First-principles data

LaHfCu10 [Pmmm]; r2SCAN meta-GGA; plasma frequency: 4.54 eV; rms Fermi velocity: 4.35 ×10⁵ m/s; resistivity times mean free path: 11.1 ×10⁻¹⁶ Ω m²; lowest plasma frequency: 3.71 eV; highest plasma frequency: 5.67 eV; resistivity times mean free path along best axis: 7.64 ×10⁻¹⁶ Ω m²
Sc2ZnIn [P4/mmm, tetragonal]; r2SCAN meta-GGA; plasma frequency: 3.54 eV; rms Fermi velocity: 3.47 ×10⁵ m/s; resistivity times mean free path: 15.7 ×10⁻¹⁶ Ω m²; lowest plasma frequency: 3.47 eV; highest plasma frequency: 3.68 eV; resistivity times mean free path along best axis: 14.8 ×10⁻¹⁶ Ω m²
Pt3Zn3Ga [R-3m]; r2SCAN meta-GGA; plasma frequency: 4.83 eV; rms Fermi velocity: 7.30 ×10⁵ m/s; resistivity times mean free path: 16.0 ×10⁻¹⁶ Ω m²; lowest plasma frequency: 4.73 eV; highest plasma frequency: 5.04 eV; resistivity times mean free path along best axis: 14.9 ×10⁻¹⁶ Ω m²
CrCu7 [Fm-3m, cubic]; r2SCAN meta-GGA; plasma frequency: 5.60 eV; rms Fermi velocity: 6.62 ×10⁵ m/s; resistivity times mean free path: 10.9 ×10⁻¹⁶ Ω m²; spin polarisation of current: -13 %
NbCuAl [I4mm, tetragonal]; r2SCAN meta-GGA; plasma frequency: 4.66 eV; rms Fermi velocity: 5.37 ×10⁵ m/s; resistivity times mean free path: 12.7 ×10⁻¹⁶ Ω m²; lowest plasma frequency: 2.59 eV; highest plasma frequency: 5.40 eV; resistivity times mean free path along best axis: 9.58 ×10⁻¹⁶ Ω m²
TaRu3 [Pm-3m, cubic]; r2SCAN meta-GGA; plasma frequency: 7.90 eV; rms Fermi velocity: 5.96 ×10⁵ m/s; resistivity times mean free path: 4.96 ×10⁻¹⁶ Ω m²
ScPtZn2 [Fm-3m, cubic]; r2SCAN meta-GGA; plasma frequency: 5.40 eV; rms Fermi velocity: 7.26 ×10⁵ m/s; resistivity times mean free path: 12.5 ×10⁻¹⁶ Ω m²
La2IrCl [R-3m]; r2SCAN+rVV10; plasma frequency: 2.40 eV; rms Fermi velocity: 4.42 ×10⁵ m/s; resistivity times mean free path: 39.7 ×10⁻¹⁶ Ω m²; lowest plasma frequency: 0.96 eV; highest plasma frequency: 2.86 eV; resistivity times mean free path along best axis: 28.5 ×10⁻¹⁶ Ω m²
CaPdAl5 [P4/mmm, tetragonal]; r2SCAN meta-GGA; plasma frequency: 5.20 eV; rms Fermi velocity: 8.52 ×10⁵ m/s; resistivity times mean free path: 16.3 ×10⁻¹⁶ Ω m²; lowest plasma frequency: 3.94 eV; highest plasma frequency: 5.73 eV; resistivity times mean free path along best axis: 13.9 ×10⁻¹⁶ Ω m²
In9SnTe6 [I4/m, tetragonal]; r2SCAN+rVV10; plasma frequency: 2.33 eV; rms Fermi velocity: 4.79 ×10⁵ m/s; resistivity times mean free path: 46.7 ×10⁻¹⁶ Ω m²; lowest plasma frequency: 1.73 eV; highest plasma frequency: 3.20 eV; resistivity times mean free path along best axis: 24.4 ×10⁻¹⁶ Ω m²
Hf6NbBi2 [P-62m, hexagonal]; r2SCAN meta-GGA; plasma frequency: 2.05 eV; rms Fermi velocity: 2.15 ×10⁵ m/s; resistivity times mean free path: 27.3 ×10⁻¹⁶ Ω m²; lowest plasma frequency: 1.94 eV; highest plasma frequency: 2.25 eV; resistivity times mean free path along best axis: 23.0 ×10⁻¹⁶ Ω m²
K2NpZr2S6 [C2/m, monoclinic]; r2SCAN+rVV10; plasma frequency: 1.56 eV; rms Fermi velocity: 2.49 ×10⁵ m/s; resistivity times mean free path: 55.4 ×10⁻¹⁶ Ω m²; lowest plasma frequency: 0.59 eV; highest plasma frequency: 1.92 eV; resistivity times mean free path along best axis: 37.3 ×10⁻¹⁶ Ω m²